Calculations on LiClO₄·3H₂O [P6₃mc] with r2SCAN+rVV10 yield a vibrational entropy (50 K) of 20 J/(mol K), a vibrational entropy (100 K) of 63 J/(mol K), a vibrational entropy (200 K) of 150 J/(mol K), a vibrational entropy (298 K) of 225 J/(mol K), a vibrational entropy (600 K) of 396 J/(mol K) and a vibrational entropy (1000 K) of 546 J/(mol K). In experiments on LiClO4·3H2O (P63mc), the standard entropy is 254.8 J/(mol K) for LiClO4(H2O)3 (298 K).